Formula; Symmetry; Case; Theory; Remark; Result
a-Si0.62Al0.23B0.09La0.06O1.81; -; -; r²SCAN+rVV10; a learned potential made the glass; "dens. 2.633 g/cc; E-modulus 67.2 GPa; cation coordination number (mean) 4.12; average bond length d_avg 1.736 angstrom; formation energy per atom -3.02 eV per atom"
Ru2Ga3; I4/mmm; -; DFT-HSE06; -; formation energy per atom -0.5 eV per atom
CaAg2GeS4; I222; -; r²SCAN+D3(BJ); -; directionally averaged hole effective mass (harmonic mean) 0.397 mₑ
In4Al2N5As; P3m1; -; DFT (LDA); doubtful: it includes the strain energy of another functional's geometry; formation energy per atom -0.5 eV per atom
perovskite KZnF3; Pm-3m; holes; r²SCAN with spin–orbit coupling; -; "largest ratio of power factor to scattering time at 300 K 38 ×10¹⁰ W/(m K² s); largest ratio of power factor to scattering time at 600 K 69 ×10¹⁰ W/(m K² s); largest ratio of power factor to scattering time at 900 K 92 ×10¹⁰ W/(m K² s)"
K13Sr6O6; P4/mmm; -; DFT-r2SCAN; -; "crystallographic density Dx 1.56 g/cc; energy above the convex hull of competing phases 77 meV per atom; cohesive energy Ec 2.91 eV per atom; total density of states (TDOS) at EF 0.39 per eV per atom"
C22H20CuN4O6; P-1; -; r²SCAN+rVV10; -; calculated min. direct gap 1.80 eV
Li8PuS6; R-3; -; DFT-r2SCAN; -; "mean atoms-in-molecules (AIM) charge on Li 0.89 e; mean atoms-in-molecules (AIM) charge on Pu 1.98 e; mean atoms-in-molecules (AIM) charge on S -1.51 e"
Ba(H2PO2)2; Ccce; -; r²SCAN+rVV10 and r²SCAN; -; "electron Fröhlich coupling constant 2.99; polaron binding energy E_pol (electron) 132 meV; polaron mass for electrons 1.4 mₑ; Fröhlich α (holes) 4.64; binding energy E_pol of a hole polaron 211 meV; ⟨ħω_LO⟩ 42 meV"
NaP2Po; P21/m; -; r²SCAN+rVV10; -; average volume per atom 26 Å^3/atom
Zr2FeCo3; R-3m; -; DFT-r2SCAN; -; "ε2 at 0.5 eV excluding the intraband (Drude) term 62; ε2 at 0.75 eV excluding the intraband (Drude) term 47; ε2 at 1 eV excluding the intraband (Drude) term 42; ε2 at 1.25 eV excluding the intraband (Drude) term 38; ε2 at 1.5 eV excluding the intraband (Drude) term 39; ε2 at 2 eV excluding the intraband (Drude) term 28"
NiPtSi2; P21/m; -; DFT-r2SCAN; -; "nearest-neighbour Ni–Si distance 2.27 angstrom; nearest-neighbour Pt–Si distance 2.42 angstrom"
LaMgCuP2; P3m1; free holes; HSE06 with spin–orbit coupling; -; "thermopower S with 1e+18 carriers/cm³ at 900 K 575 μV K⁻¹; thermopower S with 1e+19 carriers/cm³ at 900 K 448 μV K⁻¹; thermopower S with 1e+20 carriers/cm³ at 900 K 260 μV K⁻¹; thermopower S with 1e+21 carriers/cm³ at 900 K 117 μV K⁻¹"
RhRuNbO6; P-31c; -; DFT-r2SCAN; -; "Rh local moment 0.03 μB; Ru local moment 1.05 μB; O local moment 0.09 μB"
ZrPd2Zn3; P4mm; -; DFT-r2SCAN; -; lowest optical phonon frequency at Γ (imaginary shown as negative) 81.33 cm-1
double perovskite Ca2FeReO6; -; (0 1 0) face, 8.3 Å thick film; DFT-PBEsol; doubtful; "avg. NN distance rNN 1.932 angstrom; height difference between the highest and lowest nuclei in the film 8.155 angstrom; minimum distance between any two atoms 1.729 angstrom"